Computed values

crystal	symmetry	system	method	median free path of the heat carriers [nm]	median v$_g$ of heat-carrying phonons [km s⁻¹]	median phonon scattering time for heat-carrying modes [ps]
Sr$_3$Al$_2$P$_4$	C2/c	for T = 600 K	r²SCAN	28	3.0	7.8
Ru$_3$Sn$_7$	Im$\bar{3}$m	for T = 300 K	r²SCAN	41	2.5	12
In7Te10	R32	at 300 K	r2SCAN+rVV10	82	1.4	43
In3GaSb4	P-43m	at 300 K	r2SCAN+rVV10	190	1.9	100
ZnGaAlSe4	I-4	at 600 K	r²SCAN	56	2.3	21
AgZnGaSe$_3$	Cm	for T = 300 K	r2SCAN+rVV10	22	1.8	12
Nd$_4$Si$_2$O$_7$Se$_3$	I4$_1$/amd	for T = 600 K	r²SCAN	4.2	2.3	2.1
cubic CeO$_2$	-	for T = 300 K	r²SCAN	9.2	3.8	3.5